1. CoSiV [Pnma], (101) surface plane, top layer VSi, then V: r2SCAN surface energy σ 2.67 J m-2
2. ordered Zr<sub>0.5</sub>Ti<sub>0.5</sub>S<sub>2</sub> [P2/m], two-dimensional (2D) nanosheet, 1-layer-thick film: BEEF-vdW E<sub>vac</sub> − E<sub>CBM</sub> 5.95 eV
3. O<sub>6</sub>PdRh<sub>2</sub>Zn [Cmmm]: r2SCAN principal component of the electric field gradient at the zinc site 8.32 ×10²¹ V/m², η<sub>Q</sub>(Zn) 0.12, abs(C<sub>Q</sub>) for Zn 24.5 MHz, maximum zinc nuclear quadrupole resonance (NQR) frequency 7.34 MHz, principal component of the electric field gradient at the rhodium site 8.00 ×10²¹ V/m², η<sub>Q</sub>(Rh) 0.82
4. InPd<sub>4</sub>Zn<sub>3</sub> [R-3m]: r2SCAN mean Bader charge on palladium atoms -0.52 e, mean Bader charge on zinc atoms 0.47 e, mean Bader charge on indium atoms 0.68 e
5. Pr<sub>2</sub>O<sub>2</sub>Te (praseodymium oxytelluride) [I4/mmm], oxygen interstitial (O<sub>i</sub>), optimal growth conditions for forming the defect: r2SCAN with HSE06 band edges (remark: further charges may be stable) defect formation energy at the valence band maximum (q = 0) 0.97 eV, defect formation energy at the valence band maximum (q = -2) 3.63 eV
6. SeSi<sub>2</sub> [Cmcm]: r2SCAN+rVV10 G-modulus 27 GPa, tensile modulus 67 GPa
7. TlS (thallium monosulfide) [Fm-3m]: r2SCAN magnetic moment 0.00 Bohr magnetons per atom
8. ordered Sc<sub>0.5</sub>In<sub>0.5</sub>N [P-4m2], +1.5% [001] uniaxial strain, lateral dimensions fixed: HSE06 computed E<sub>gap</sub> 2.22 eV
9. GeO<sub>6</sub>SeSr [P-31c]: r2SCAN atomic volume 12.6 Å³ per atom
10. C<sub>14</sub>H<sub>9</sub>CuN<sub>6</sub>S [Ama2]: HSE06 computed E<sub>gap</sub> 1.40 eV
11. Fe4Co [Fmmm]: r2SCAN principal component of the electric field gradient at the cobalt site -3.20 ×10²¹ V/m², η<sub>Q</sub>(Co) 0.07, abs(C<sub>Q</sub>) for Co 32.5 MHz, maximum cobalt nuclear quadrupole resonance (NQR) frequency 6.95 MHz
12. AsCaCuF [P4/nmm]: r2SCAN cell length a 3.793 Å, c-axis length 9.083 Å, ρ 5.020 g/cm³, average distance from each atom to its closest neighbor 2.383 Å, shortest center-to-vertex distance in the Ca coordination polyhedron 2.318 Å, longest Ca–X distance (X = first-shell neighbor) 2.318 Å
13. Ba<sub>2</sub>InO<sub>6</sub>P [Fm-3m]: SevenNet-0 (machine-learned potential) enthalpy of formation -2.19 eV atom⁻¹
14. AgBaGa<sub>2</sub>In [Imm2]: r2SCAN G-modulus 27.2 GPa, tensile modulus 69.4 GPa, lateral contraction ratio ν 0.28, ρ 6.74 g/cm³, bulk modulus 51.2 GPa, universal anisotropy 0.41
15. Hf<sub>2</sub>N<sub>2</sub>Ti [C2/m]: r2SCAN principal component of the electric field gradient at the titanium site -5.50 ×10²¹ V/m², η<sub>Q</sub>(Ti) 0.28, abs(C<sub>Q</sub>) for Ti 32.8 MHz, maximum titanium nuclear quadrupole resonance (NQR) frequency 6.98 MHz
16. BaCrF<sub>4</sub> [C2/m]: r2SCAN+U mean local plus induced spin moment per Cr atom 4 μB